Compound & Symmetry & Functional & Result \\
\hline
TiNbAs & Pmmn & r²SCAN & E above hull 63 meV per atom; cohesion energy 5.41 eV/atom; density of states at the Fermi level 0.58 per eV per atom; Sommerfeld parameter γ from the bare DOS at E$_F$ 4.08 mJ/(mol K²); density ρ 7.13 g/cc \\
Sr2Pd4AgGa3 & P-4m2 & r²SCAN & E above hull 63 meV per atom; cohesion energy 3.80 eV/atom; density of states at the Fermi level 0.47 per eV per atom; Sommerfeld parameter γ from the bare DOS at E$_F$ 11.0 mJ/(mol K²); density ρ 7.52 g/cc \\
Y3Se & R-3m & r2SCAN+rVV10 & E above hull 42 meV per atom; cohesion energy 4.91 eV/atom; density of states at the Fermi level 0.70 per eV per atom; Sommerfeld parameter γ from the bare DOS at E$_F$ 6.64 mJ/(mol K²); density ρ 4.83 g/cc \\
Ba$_2$CaInTe$_5$ & Cmc2$_1$ & r2SCAN+rVV10 & E above hull 84 meV per atom; cohesion energy 3.85 eV/atom; density of states at the Fermi level 0.53 per eV per atom; Sommerfeld parameter γ from the bare DOS at E$_F$ 11.16 mJ/(mol K²); density ρ 5.43 g/cc; formation energy with SOC -1.434 eV/atom \\
Ta$_3$Ru$_5$B$_2$ & P4/mbm & r²SCAN & E above hull 0.0 meV per atom; cohesion energy 7.36 eV/atom; density of states at the Fermi level 0.12 per eV per atom; Sommerfeld parameter γ from the bare DOS at E$_F$ 2.9 mJ/(mol K²); density ρ 13.44 g/cc; formation energy with SOC -0.585 eV/atom \\
Mg3Ag5 & Cmmm & r²SCAN & E above hull 18 meV per atom; cohesion energy 2.59 eV/atom; density of states at the Fermi level 0.29 per eV per atom; Sommerfeld parameter γ from the bare DOS at E$_F$ 5.52 mJ/(mol K²); density ρ 7.16 g/cc \\
Cr3Co3B4 & Amm2 & r²SCAN & E above hull 60 meV per atom; cohesion energy 5.19 eV/atom; density of states at the Fermi level 0.56 per eV per atom; Sommerfeld parameter γ from the bare DOS at E$_F$ 13.1 mJ/(mol K²); density ρ 7.17 g/cc \\
ZrAu$_4$Ga$_2$ & R-3m & r²SCAN & E above hull 81 meV per atom; cohesion energy 3.91 eV/atom; density of states at the Fermi level 0.49 per eV per atom; Sommerfeld parameter γ from the bare DOS at E$_F$ 8.12 mJ/(mol K²); density ρ 13.09 g/cc; formation energy with SOC -0.347 eV/atom \\